Simulation summary

Pd4Pt (Fmmm)
functional: PBEsol+DMFT
coefficient of the T-linear term in the electronic heat capacity: 24.795 mJ/(mol K²)

TiWS₂Te₂ (P3m1)
functional: PBEsol+DMFT
coefficient of the T-linear term in the electronic heat capacity: 5.022 mJ/(mol K²)

MgMoAu₂ (P4/mmm), in the MgMoIr₂ lattice
functional: PBEsol+DMFT
coefficient of the T-linear term in the electronic heat capacity: 4.104 mJ/(mol K²)

Pb₃Nb₂HfO₉ (P3̄m1)
functional: PBEsol+DMFT
coefficient of the T-linear term in the electronic heat capacity: 17.13 mJ/(mol K²)

CoNi₇B₄ (Amm2), uniaxially strained by +1% along [001]
functional: PBEsol+DMFT
coefficient of the T-linear term in the electronic heat capacity: 28.06 mJ/(mol K²)

hcp Ni (P63/mmc)
functional: PBEsol+DMFT
coefficient of the T-linear term in the electronic heat capacity: 26.01 mJ/(mol K²)
experiment: Ni (fcc, Fm-3m): Sommerfeld coefficient 7.1 mJ/(mol K²)

RuSi (Pnma)
functional: PBEsol+DMFT
coefficient of the T-linear term in the electronic heat capacity: 3.656 mJ/(mol K²)

Cu₇Ru (Fm3̄m)
functional: PBEsol+DMFT
coefficient of the T-linear term in the electronic heat capacity: 14.408 mJ/(mol K²)

RhCo₆ (C2/m), +1% (001) biaxial strain
functional: PBEsol+DMFT
coefficient of the T-linear term in the electronic heat capacity: 104.02 mJ/(mol K²)

MgZr₃Ir₂NiGa₂ (Amm2)
functional: PBEsol+DMFT
coefficient of the T-linear term in the electronic heat capacity: 12.627 mJ/(mol K²)

CaCo2Si2 (I4/mmm), +2.4% biaxial strain in the (001) plane, other dimensions held
functional: PBEsol+DMFT
coefficient of the T-linear term in the electronic heat capacity: 7.370 mJ/(mol K²)

Ni₉AuSn₂ (P4/mmm)
functional: PBEsol+DMFT
coefficient of the T-linear term in the electronic heat capacity: 71.65 mJ/(mol K²)

Zr₂Co₃Al (101̄0) (P6₃/mmc), 8.7-Å-thick slab
functional: PBEsol+DMFT
coefficient of the T-linear term in the electronic heat capacity: 23.454 mJ/(mol K²)

Y₂RhAgAl₄ (Amm2)
functional: PBEsol+DMFT
coefficient of the T-linear term in the electronic heat capacity: 8.736 mJ/(mol K²)

ZrTiSi (I4/mmm)
functional: PBEsol+DMFT
coefficient of the T-linear term in the electronic heat capacity: 8.271 mJ/(mol K²)

MnOsSi4 (P4/mmm)
functional: PBEsol+DMFT
coefficient of the T-linear term in the electronic heat capacity: 6.648 mJ/(mol K²)